Computed values

At the r²SCAN+U and HSE06 level, Sr2V3O9 in Cc shows a largest shear thickness coupling k2 of 1.9 %, a largest clamped film e31f of 0.32 C/m² and a largest harvesting figure of 0.73 GPa.
According to r²SCAN and HSE06, double perovskite NaGdMgWO₆ has a largest shear thickness coupling k2 of 2.7 %, a largest clamped film e31f of 0.42 C/m² and a largest harvesting figure of 1.1 GPa.
According to r²SCAN+U and HSE06, Mg₃Fe₃(PO₄)₄ in P1, triclinic has a largest shear thickness coupling k2 of 0.2 %, a largest clamped film e31f of 0.08 C/m² and a largest harvesting figure of 0.12 GPa.
At the DFT-r2SCAN level, Ba₂ScO₃F in I4mm, tetragonal shows a largest shear thickness coupling k2 of 3.4 %, a largest clamped film e31f of 0.55 C/m² and a largest harvesting figure of 2.5 GPa.